Simulation summary

r2SCAN+U run on synchysite-(Ce) (CaCe(CO3)2F) finished: distance to the next valence band of its spin = 0.00 eV, distance to the valence top of the other spin = 2.09 eV
r²SCAN run on dysprosium ruthenate (Fd-3m), T = 600 K finished: lattice thermal conductivity = 2.2 W/(m K), isotopically pure lattice thermal conductivity = 2.2 W/(m K), lattice thermal conductivity in 100 nm grains = 1.7 W/(m K), lattice thermal diffusivity = 0.67 mm²/s, isochoric heat capacity = 3.26 MJ/(m³ K), heat capacity weighted anharmonic linewidth percent of frequency = 6.3